Calculated properties

- tetragonal VNb3Co4 in I4/mmm: PBEsol aggregate compressional wave velocity VP 5.904 km/s, shear sound speed (polycrystalline) 2.664 km/s, Debye temperature derived from elastic moduli 380.0 K
- orthorhombic RhLi3O4 in Cmmm: PBEsol (remark: not the ground state) aggregate compressional wave velocity VP 6.281 km/s, shear sound speed (polycrystalline) 3.578 km/s, Debye temperature derived from elastic moduli 575.4 K
- SrPt4Sn in F-43m: PET-OMAD-S (machine-learned potential) aggregate compressional wave velocity VP 3.295 km/s, shear sound speed (polycrystalline) 0.869 km/s, Debye temperature derived from elastic moduli 111.5 K
- cubic Sr6GeO8 in Fm-3m: PET-OMat-S+D3(BJ) (machine-learned potential) aggregate compressional wave velocity VP 5.908 km/s, shear sound speed (polycrystalline) 3.430 km/s, Debye temperature derived from elastic moduli 441.9 K
- monoclinic Ga2InBAsP3 in Cm: PBEsol aggregate compressional wave velocity VP 5.651 km/s, shear sound speed (polycrystalline) 3.204 km/s, Debye temperature derived from elastic moduli 393.9 K
- cubic AuFe4Hf in F-43m: MACE-MPA-0 (machine-learned potential) aggregate compressional wave velocity VP 4.852 km/s, shear sound speed (polycrystalline) 2.571 km/s, Debye temperature derived from elastic moduli 355.8 K
- monoclinic GaIn3AsPSb2 in Cm: PET-OMat-S+D3(BJ) (machine-learned potential) aggregate compressional wave velocity VP 3.917 km/s, shear sound speed (polycrystalline) 2.140 km/s, Debye temperature derived from elastic moduli 230.4 K
- InAlBP3 in Pmn21: PBEsol aggregate compressional wave velocity VP 6.610 km/s, shear sound speed (polycrystalline) 3.771 km/s, Debye temperature derived from elastic moduli 472.5 K
- orthorhombic Ir7Fe5 in Cmmm: PBEsol (remark: not the ground state) aggregate compressional wave velocity VP 5.355 km/s, shear sound speed (polycrystalline) 3.112 km/s, Debye temperature derived from elastic moduli 440.4 K
- cubic Pd3Zr in Pm-3m, on the lattice of YPd3: PET-OMAD-S (machine-learned potential) aggregate compressional wave velocity VP 4.641 km/s, shear sound speed (polycrystalline) 2.567 km/s, Debye temperature derived from elastic moduli 333.3 K
- trigonal ScMnSb2 in P-3m1: PBEsol aggregate compressional wave velocity VP 4.389 km/s, shear sound speed (polycrystalline) 2.498 km/s, Debye temperature derived from elastic moduli 296.8 K